DFT results

SnCrO2 [#194], (11-20) in-plane biaxial strain of +0.75%
functional: HISS
volume per atom: 13.2 A^3/atom

PdLaMgSi2 [#22]
functional: DFT-HSE06
volume per atom: 19.2 A^3/atom

MgZnBiSbN4 [Pc], -1% biaxial strain in the (001) plane
functional: PET-OMat-S (machine-learned potential)
volume per atom: 15.1 A^3/atom

Ti2W3Si2C7 [#160], -1% [0001] uniaxial strain
functional: PET-OMat-S (machine-learned potential)
volume per atom: 12.3 A^3/atom